Calculated properties

MgBe4Te5 (P21); HSEsol; net magnetic moment: 0.00 μB per formula unit
sodium manganese chromium telluride (NaMnCrTe2) (P-4m2); r²SCAN; net magnetic moment: 0.00 μB per formula unit
intermetallic Rb3Ag (P2_1/m); r²SCAN; net magnetic moment: 0.00 μB per formula unit
intermetallic Pt2Pd2Co5 (C2/m); DFT-LDA (remark: another spin order may be lower); net magnetic moment: 10.14 μB per formula unit
copper rhodium telluride (CuRhTe4) (P2_1/c); r²SCAN; net magnetic moment: 0.00 μB per formula unit
cubic Mn3Ga (Fm-3m); GGA-PBEsol (remark: not the ground state); net magnetic moment: 3.18 μB per formula unit
MoB2S4 (R3m); r2SCAN+rVV10; net magnetic moment: 0.00 μB per formula unit
HoCCl6 (P21/m); r2SCAN+rVV10 (remark: 4f moments left out); net magnetic moment: 0.00 μB per formula unit
Bi2Ge3Te6 (P6_3mc); optB86b-vdW; net magnetic moment: 0.00 μB per formula unit
europium gold chloride (EuAuCl) (Pnma); GGA-PBE; net magnetic moment: 7.00 μB per formula unit
MnGeTe3 (R-3); rVV10; net magnetic moment: 3.41 μB per formula unit
intermetallic CoRh2 (Fm-3m); r²SCAN (remark: another spin order may be lower); net magnetic moment: 4.20 μB per formula unit
intermetallic Mn7Sn (Fm-3m); DFT-LDA (remark: another spin order may be lower); net magnetic moment: 22.93 μB per formula unit
intermetallic LiNiPtGa4 (P4/mmm); GGA-PBE; net magnetic moment: 0.00 μB per formula unit
yttrium titanium indium nitride (Y2TiInN) (P4/mmm); r²SCAN; net magnetic moment: 1.81 μB per formula unit
tin copper oxide (Sn2CuO3) (P2_1/m); vdW-DF-C09; net magnetic moment: 0.00 μB per formula unit
rubidium silver ruthenium oxide (RbAgRu2O8) (C2/m); r²SCAN; net magnetic moment: 2.00 μB per formula unit
FePt2Ni2 (Imm2); GGA-PBEsol (remark: another spin order may be lower); net magnetic moment: 4.83 μB per formula unit
vanadium copper telluride (V4CuTe8) (F-43m); r²SCAN; net magnetic moment: 6.9 μB per formula unit
Ga2ZnIr2Co2Fe (P-4m2); r²SCAN (remark: another spin order may be lower); net magnetic moment: 5.42 μB per formula unit
thallium aluminum fluoride (Tl2AlF5) (P4/mmm); r²SCAN; net magnetic moment: 0.00 μB per formula unit
intermetallic Pd4Ag5 (I4/mmm); r²SCAN; net magnetic moment: 0.00 μB per formula unit
MnCoPtGa (F-43m); HSE; net magnetic moment: 5.34 μB per formula unit
Mn4O5(OH)3 (Pm); r2SCAN+U; net magnetic moment: 0.00 μB per formula unit